Computed values

r2SCAN predicts that TaCoSi (Pnma) has a unit cell volume of 156.4 Å³ and a number of formula units Z of 4.

AM05 gives TaSiC2 (R3m) a unit cell volume (hexagonal axes) of 145.5 Å³ and a number of formula units Z of 3.

r2SCAN gives SrCu2F6 (C2/c) a unit cell volume of 485.6 Å³ and a number of formula units Z of 4.

PET-OMat-S (machine-learned potential) gives FePd2Mn3Ni9 (Imm2) a unit cell volume of 359.9 Å³ and a number of formula units Z of 2.

rVV10 gives NbPt3S3Se5 (P3m1) a unit cell volume of 256.9 Å³, a number of atoms in the cell of 12 and a volume per atom of 21.41 Å³.

LDA gives B2 cobalt aluminide (Pm-3m) a unit cell volume (Z = 1) of 21.68 Å³.

PBE predicts that NbWV2O8 (P2/m) has a unit cell volume (12 atoms) of 132.3 Å³.

r2SCAN gives Ca2Lu2O5 (R-3m) a unit cell volume (hexagonal axes, Z = 3) of 359.1 Å³.

r2SCAN+D3 gives OsC2O2I3 (P1) a unit cell volume of 451.4 Å³ and a number of atoms in the cell of 16.

r2SCAN+rVV10 gives Sn5Sb4As (I4/mmm) a unit cell volume of 550.0 Å³ and a number of formula units Z of 2.

PBEsol predicts that zincblende gallium arsenide (F-43m) has a unit cell volume (Z = 4) of 184.2 Å³.

r2SCANh gives Zn7Be24GeTe32 (P-43m) a unit cell volume (Z = 1) of 1551 Å³.

SevenNet-0 (machine-learned potential) predicts that CuGeP2 (Pmm2) has a unit cell volume of 76.60 Å³, a number of formula units Z of 1 and a volume per atom of 19.15 Å³.

PBEsol predicts that ordered AlSb0.75As0.25 (P-43m) has a unit cell volume of 221.1 Å³ and a number of atoms in the cell of 8.

PBEsol gives Au2Al2SSe3 (C2) a unit cell volume of 358.5 Å³ and a number of formula units Z of 2.

HSE06 gives ScInBr6 (Fm-3m) a unit cell volume (32 atoms) of 1202 Å³ and a volume per atom of 37.55 Å³.

SevenNet-l3i5 (machine-learned potential) predicts that CdCu3O4 (Pm-3n) has a unit cell volume (16 atoms) of 175.7 Å³ and a volume per atom of 10.98 Å³.

HSE06 gives Cd2Si (Fm-3m) a unit cell volume (Z = 4) of 267.3 Å³.

r2SCAN+rVV10 gives Ca2Cu2Sn (C2/c) a unit cell volume of 431.1 Å³ and a number of atoms in the cell of 20.

r2SCAN+rVV10 predicts that Tl3Bi3UTe8 (R-3m) has a unit cell volume (hexagonal axes) of 1645 Å³ and a number of formula units Z of 3.

r2SCAN gives Ga2SiSe4 (I222) a unit cell volume (Z = 2) of 376.3 Å³.

PBE+D3 gives Lu2O3 (Ia-3) a unit cell volume of 1119 Å³, a number of formula units Z of 16 and a volume per atom of 13.99 Å³.

LDA gives ordered Hg0.375Zn0.625S (Pm) a unit cell volume (16 atoms) of 332.5 Å³ and a volume per atom of 20.78 Å³.

r2SCAN+D3(BJ) gives SiSSe (Pmm2) a unit cell volume of 68.32 Å³ and a number of atoms in the cell of 3.

r2SCAN gives MgLi2SnS4 (I-42m) a unit cell volume of 354.3 Å³ and a number of formula units Z of 2.

r2SCAN gives LiCa2Zn (Amm2) a unit cell volume (Z = 2) of 227.9 Å³.

BLYP gives Ba3V4O13 (C2/c) (remark: it relaxed far from the starting structure) a unit cell volume of 1472 Å³ and a number of formula units Z of 4.

vdW-DF2 predicts that Pt2Ni (P-3m1) has a unit cell volume of 47.77 Å³, a number of formula units Z of 1 and a volume per atom of 15.92 Å³.

PBEsol predicts that Li2PbI4 (Imma) has a unit cell volume of 965.6 Å³, a number of atoms in the cell of 28 and a volume per atom of 34.49 Å³.

r2SCAN predicts that CaCuGe2 (Cmcm) has a unit cell volume (16 atoms) of 304.5 Å³.

PBEsol gives tetragonal strontium hafnate a unit cell volume (20 atoms) of 268.8 Å³.

PBEsol predicts that NpCuSbO (P4/nmm) has a unit cell volume of 136.8 Å³ and a number of formula units Z of 2.